First-principles data

calcite-type indium borate (#167) was studied in r2SCAN, where its ∂P<sub>a</sub>/∂T at constant strain at room temperature equals 2.0 MPa/K, its b-axis thermal pressure coefficient at room temperature equals 2.0 MPa/K and its compressive thermal stress along c per unit temperature rise in a fixed cell at room temperature equals 2.7 MPa/K.